At the r2SCAN level, MgCd2Te3 (space group Imm2) shows a unit-cell volume of 416.9 Å³ and a number of formula units Z of 2.

At the r²SCAN+rVV10 level, SrIrBe (space group P4/nmm) shows a unit cell volume (6 atoms) of 147.8 Å³ and a volume per atom of 24.64 Å³.

At the r2SCAN level, Ge3As4 (space group P-43m) shows a volume of the conventional unit cell (7 atoms) of 163.0 Å³.

According to LDA, rock-salt CaO has a volume of the unit cell (8 atoms) of 105.1 Å³.

At the PBE level, Li6B5C7 (space group P-62m) shows a unit-cell volume (18 atoms) of 135.2 Å³.

According to r2SCAN, LiAgBi2S4 (space group P2/m) has a volume of the conventional unit cell of 176.2 Å³ and a number of formula units Z of 1.

According to r2SCAN, Mn5Co2Ga (space group Pmn21) has a volume of the conventional unit cell (16 atoms) of 209.8 Å³.

At the PBEsol level, InGaS2 (space group P4/mmm) shows a unit cell volume of 80.73 Å³ and a number of formula units Z of 1.